| crystal | symmetry | system | functional | longest H bond length in the first coordination shell [Å] | strain perpendicular to the (001) plane [%] |
|---|---|---|---|---|---|
| orthorhombic HInO2 | Pmn21 | under biaxial strain of -1.2% in the (001) plane | PBE | 1.048 | 0.978 |